Simulation summary

compound; space group; system; method; remark; result
tetragonal mercury beryllium sulfide HgBeS2; I-42d; electron trapped by its own lattice distortion; r2SCAN; no self-trapped carrier was found; trapping energy 0.00 eV
GaAl3Sb4; P-43m; self-trapped hole; r²SCAN+rVV10; no self-trapped carrier was found; trapping energy 0.00 eV
triclinic C8H14ClGaN6S2; P-1; electron trapped by its own lattice distortion; r²SCAN+rVV10; the carrier may be free; "trapping energy 0.16 eV; level below conduction band 0.47 eV; distortion energy 0.31 eV"
orthorhombic YSi3N5; P212121; electron trapped by its own lattice distortion; r2SCAN; -; "trapping energy 0.51 eV; level below conduction band 2.27 eV; distortion energy 1.76 eV; hopping barrier 0.22 eV"
monoclinic CaGa2O4; -; self-trapped hole (STH); r2SCAN; -; "trapping energy 1.22 eV; level above valence band 2.87 eV; distortion energy 1.65 eV"
cubic lanthanum yttrium oxide La3YO6; Ia-3; self-trapped hole (STH); r2SCAN; -; "trapping energy 0.32 eV; level above valence band 1.36 eV; distortion energy 1.04 eV"
monoclinic Ag6W3O8(TeO3)4; C2/c; self-trapped hole (STH); r2SCAN; -; "trapping energy 0.73 eV; level above valence band 1.47 eV; distortion energy 0.74 eV; hopping barrier 0.21 eV"